Calculated properties

OsGe2 (C2/m) by rVV10 -> cell volume V 199.7 Å³, number of atoms in the cell 12, volume per atom 16.64 Å³
Pb3Sn2Si3 (R3m) by PBEsol -> unit cell volume (hexagonal axes) 663.4 Å³, number of atoms in the cell 24
PtNi2Sc6 (Immm) by r2SCAN -> conventional cell volume 685.4 Å³, number of atoms in the cell 36
BaSiSe3 (C2/m) by PBEsol -> unit cell volume (Z = 4) 553.9 Å³
HfH2S2 (C2/m) by r2SCAN+D3(BJ) -> cell volume V 189.2 Å³, number of atoms in the cell 10
VNiIrPt (Pmmm) by AM05 -> cell volume 51.83 Å³, number of formula units Z 1
Al2GaLiAs2Se2 (P-4m2) by r2SCAN+rVV10 -> volume of the unit cell (Z = 1) 181.4 Å³, volume per atom 22.68 Å³
C15 Ir2Nd by r2SCANh -> cell volume V (Z = 8) 444.2 Å³, volume per atom 18.51 Å³
Pt4Ag3 (I4/mmm) by r2SCAN -> unit cell volume 224.0 Å³, number of atoms in the cell 14
FeRuSr2O6 (C2/m) by PBEsol (remark: doubtful) -> conventional cell volume (20 atoms) 230.2 Å³
NaSrAlF6 (P312) by HSE06 -> volume of the conventional unit cell (9 atoms) 126.9 Å³
TaSnSe2 (P63/mmc) by r2SCAN -> cell volume (Z = 2) 189.0 Å³, volume per atom 23.62 Å³
Bi5SbSe2Te7 (P3m1) by GFN1-xTB (tight binding) -> conventional cell volume (15 atoms) 435.4 Å³
ZnAlBO4 (Pnma) by r2SCAN -> unit-cell volume 245.8 Å³, number of atoms in the cell 28
SrMgSn2Se4 (Cmmm) by PBEsol -> conventional cell volume 409.7 Å³, number of formula units Z 2
Al2Fe3La (P6/mmm) by r2SCAN -> unit-cell volume 100.7 Å³, number of atoms in the cell 6
Rb3CsBr2I2 (I4mm) by PBEsol -> unit cell volume (16 atoms) 620.8 Å³
SnTa3Si (Cmmm) by TM (remark: doubtful: the cell isn't fully relaxed) -> unit cell volume 347.7 Å³, number of formula units Z 4
silver indium disulfide (AgInS2) (Pna21) by HSE06 -> cell volume V (16 atoms) 397.8 Å³, volume per atom 24.86 Å³
Ga2NaKO4 (C2/m) by WC -> cell volume 183.5 Å³, number of formula units Z 2, volume per atom 11.47 Å³
SrBa3Ge2O6 (P-3m1) by SevenNet-0 (machine-learned potential) -> unit cell volume 233.5 Å³, number of atoms in the cell 12
zinc tin nitride (ZnSnN2) (R3m) by PBE+D3(BJ) -> unit cell volume (hexagonal axes, 12 atoms) 164.8 Å³
B2CTe (I-42d) by PET-OMAD-S (machine-learned potential) -> volume of the conventional unit cell (Z = 4) 182.0 Å³
Co4MnTh (P63/mmc) by r2SCAN -> cell volume V (12 atoms) 176.4 Å³, volume per atom 14.70 Å³